| formula | space group | functional | result |
|---|---|---|---|
| DyTa₇O₁₉ | #188 | r²SCAN | phonon mean-free-path at a normalised accumulated thermal conductivity of 0.5 at room temperature (Peierls–Boltzmann equation, r²SCAN) 13.8 nm; direction-averaged phonon thermal conductivity of the isotopically pure crystal at room temperature from the Boltzmann transport equation with r2SCAN 2.38 W/(m K); 4ph scattering rate Γ_4ph normalised by the total rate for heat-carrying modes at room temperature (BTE with r2SCAN force constants) 13.7 % |
| MgNiGe₂O₆ | #15 | r²SCAN | phonon mean-free-path at a normalised accumulated thermal conductivity of 0.5 at room temperature (Peierls–Boltzmann equation, r²SCAN) 92.4 nm; 4ph scattering rate Γ_4ph normalised by the total rate for heat-carrying modes at room temperature (BTE with r2SCAN force constants) 3.1 %; bulk-normalised phonon thermal conductivity κph/κph,bulk at grain size d = 50 nm and T = 300 K (r2SCAN) 44.1 % |